Task: estimate the DFT-r2SCAN result for Pt7SnP2 (space group I4/mmm).
Answer: ρλ along the worst axis 28.9 ×10⁻¹⁶ Ω m²

Task: estimate the DFT-r2SCAN result for Sc/AlP(110).
Answer: interfacial energy per unit area (γ_int) -1.42 J m-2

Task: estimate the DFT-r2SCAN result for lead(II) zirconate (space group Amm2).
Answer: powder SHG coefficient 3.77 pm/V, largest nonlinear optical coefficient d with fundamental and second harmonic polarised in the same direction 6.28 pm/V and Miller's delta 0.042 pm/V

Task: estimate the DFT-PBEsol result for FeCuB₂ (space group Imm2).
Answer: bulk elastic modulus 214 GPa

Task: estimate the DFT-r2SCAN result for Zr₅Nb (space group Cmmm).
Answer: volume 22.3 A^3/atom

Task: estimate the DFT-r2SCAN result for V8Mn2Fe (space group C2/m).
Answer: average Bader volume per V atom 11.6 Å³, average Bader volume per Mn atom 14.6 Å³ and average Bader volume per Fe atom 15.4 Å³

Q: What does DFT-HSE06 give for CsTc₃Se₄Br₂ (space group P2₁/c)?
A: The theoretical direct gap Eg^dir is 1.78 eV and the theoretical band gap with SOC is 1.53 eV.

Task: estimate the DFT-r2SCAN result for triniobium germanide (space group P4₂/n).
Answer: G 69.4 GPa, E-modulus 185 GPa, ν 0.33, ρ 8.34 g/cm3, incompressibility K 185 GPa and AU 0.33
In the lab, Nb3Ge (β-W type, Pm-3n) shows a density of 8.47 g/cm³ (X-ray density).